Simulation summary

r2SCAN+U+rVV10 run on alpha-vanadyl sulfate (P4/n) finished: Curie temperature = 6.2 K, mean field temperature = 8.4 K, Curie Weiss temperature = 8.4 K, magnon bandwidth = 6.0 meV, spin wave stiffness = 14 meV Å², exchange stiffness = 0.08 pJ/m [measured: Curie temperature 4.2 K (α, approximate, ferrimagnetic)]
r2SCAN+U+rVV10 run on TlVHCl6 (P1) finished: Curie temperature = 4.1 K, mean field temperature = 5.4 K, Curie Weiss temperature = 5.4 K, magnon bandwidth = 5.2 meV, spin wave stiffness = 20 meV Å², exchange stiffness = 0.04 pJ/m
DFT-r2SCAN run on BaGdO3 (R-3c) finished: Curie temperature = 343 K, mean field temperature = 428 K, Curie Weiss temperature = 428 K, magnon bandwidth = 59 meV
DFT-r2SCAN run on Mg2In3TiS8 (R-3m) finished: Curie temperature = 7.5 K, mean field temperature = 11 K, Curie Weiss temperature = 11 K, magnon bandwidth = 12 meV, spin wave stiffness = 39 meV Å², exchange stiffness = 0.05 pJ/m